ε-indium(III) sulfide, -0.75% uniaxial strain along [0001]; DFT-HSE06; computed smallest direct gap: 1.749 eV; hole mass (harmonic mean over directions): 0.677 m_e; energy relative to the unstrained cell: 0.384 meV/atom; uniaxial stress, positive in tension: -0.697 GPa [expt.: unstrained In2S3 (β, I41/amd): smallest direct gap = 2.0 eV (300 K, optical)]
silicon disulfide (SiS2) (space group Pna21), at 300 K; DFT-r2SCAN; frequency below which heat is carried (50%): 61 cm-1; frequency below which heat is carried (90%): 198 cm-1
CuF6PdRb2 (space group I4/mmm); DFT-r2SCAN; formation energy: -2.25 eV per atom
K2O6Pu (space group C2/m); DFT-r2SCAN; sizes of spin moments (with spin-orbit coupling, Pu): 0.84 μB; net spin moment (with spin-orbit coupling): 1.93 μB per formula unit
AgCsTe (space group P-6m2); r²SCAN+rVV10 shifted to the HSE06 gap; computed onset above band gap: 0.13 eV; onset of direct absorption at 10 per μm: 2.24 eV; direct absorption at 589 nm: 8.3 per μm; efficiency of an ideal solar cell 0.5 μm thick by direct absorption: 28.3 %
Y3Ga3Si (space group Imm2); DFT-r2SCAN (remark: metallic, and in good metals electrons carry most of the heat); bulk over shear modulus: 1.36; longitudinal sound speed: 5.41 km/s; transverse sound speed: 3.29 km/s; mean sound speed: 3.64 km/s; Debye temperature: 386 K; minimum lattice thermal conductivity: 0.85 W/(m K)
MgIr3 (space group Imm2); DFT-r2SCAN; bulk modulus: 270 GPa
Fe8GeSi3Ti4 (space group R-3m); DFT-r2SCAN; mean Bader charge (Ti): 1.34 e; mean Bader charge (Fe): -0.54 e; mean Bader charge (Ge): -0.38 e; mean Bader charge (Si): -0.21 e
Ca2Cu6Sb5 (space group I4/mmm); DFT-r2SCAN; mean interband ε2 from 800 to 2500 nm: 16
amorphous As22Se49S29; r²SCAN+rVV10 (remark: a learned potential made the glass); harmonic heat capacity (500 K): 0.376 J/(g K); harmonic heat capacity (600 K): 0.379 J/(g K)
CaCuAuSn2 (space group P1); DFT-HSE06 (remark: doubtful: it includes the strain energy of another functional's geometry); energy relative to the P2/c order: 1.474 meV/atom
cubic cesium tin(IV) bromide; r²SCAN+rVV10; bulk over shear modulus: 1.78; longitudinal sound speed: 2.41 km/s; transverse sound speed: 1.36 km/s; mean sound speed: 1.52 km/s; Debye temperature: 138 K; minimum lattice thermal conductivity: 0.27 W/(m K)
Ga5La3NbO14 (space group C2); DFT-r2SCAN; field gradient Vzz (Nb): -7.51 ×10²¹ V/m²; field gradient's asymmetry (Nb): 0.82; quadrupole coupling size (Nb): 58.1 MHz; highest NQR line (Nb): 9.14 MHz
Fr4O5Pu (space group I4); r²SCAN+U; nearest neighbours (Pu–O): 2.00 Å; nearest neighbours (Fr–O): 2.99 Å
S2Sc6Se3Te (space group C2/m); DFT-r2SCAN; plasma frequency: 3.02 eV; rms Fermi velocity: 3.48 ×10⁵ m/s; resistivity times mean free path: 20.8 ×10⁻¹⁶ Ω m²; lowest plasma frequency: 2.32 eV; highest plasma frequency: 3.64 eV; resistivity times mean free path along best axis: 15.4 ×10⁻¹⁶ Ω m²
RbAgRhF6 (space group P312); DFT-r2SCAN; net magnetic moment: 0.11 μB per atom
C5GeSi4 (space group I-4), anion: C; r²SCAN+rVV10; energy of hydrolysis to CH4: -2.05 eV per H₂O
(SiO2)0.451(La2O3)0.22(HfO2)0.329 glass; r²SCAN+rVV10 (remark: a learned potential made the glass; this method failed its lab check; its conductivities tend to be low); Allen-Feldman thermal conductivity (600 K): 0.728 W/(m K)
Ag2In5Y4 (space group P2/m); DFT-r2SCAN; shear modulus: 30.0 GPa; Young's modulus: 77.7 GPa; Poisson ratio: 0.30; density: 6.92 g/cm³; hydrostatic bulk modulus: 61.2 GPa; universal anisotropy index: 0.96
C4Cl4N8O8 (space group P21/c); r²SCAN+rVV10; electron density of states mass: 18 m_e; effective density of conduction states at 300 K: 2e+21 per cm³; distance to the next conduction band: 0.00 eV; hole mass: 6.1 m_e; hole density of states mass: 12 m_e; effective density of valence states at 300 K: 9.9e+20 per cm³
Ca2IrP2Pd (space group Pmc21); DFT-r2SCAN; interband ε2 (0.5 eV): 21; interband ε2 (0.75 eV): 11; interband ε2 (1 eV): 15; interband ε2 (1.25 eV): 12; interband ε2 (1.5 eV): 14; interband ε2 (2 eV): 11
AuZn7 (space group Fm-3m); DFT-r2SCAN; interband ε2 (3 eV): 5.4; interband ε2 (5 eV): 2.6
SrLaNS (space group R3m); PET-MAD-S 1.6 (machine-learned potential); lowest optical phonon at the zone centre (negative if imaginary): 95.32 cm⁻¹; mean lattice thermal conductivity at 300 K: 6.182 W/(m K); lattice thermal conductivity across the c axis at 300 K: 6.272 W/(m K); lattice thermal conductivity along the c axis at 300 K: 6.000 W/(m K); mean lattice thermal conductivity at 300 K with a single isotope of each element: 6.204 W/(m K)
F8HgNi2Zn (space group Cmmm); r²SCAN+U; sizes of spin moments (with spin-orbit coupling, Ni): 1.75 μB